Simulation summary

r2SCAN gives the scandium nickel arsenide ScNiAs (space group No. 189) an energy of the cheapest swap of two unlike atoms of 2.57 eV.
r2SCAN gives Ca2Al2Ge2Te (space group No. 156) (elements: metals) an energy of the cheapest swap of two unlike atoms of 2.20 eV.
r2SCAN predicts that orthorhombic IrSi (elements: metals) has an energy of the cheapest swap of two unlike atoms of 3.43 eV.
r2SCAN+rVV10 predicts that chalcopyrite LiInSe2 (space group I-42d) has an energy of the cheapest swap of two unlike atoms of 1.11 eV.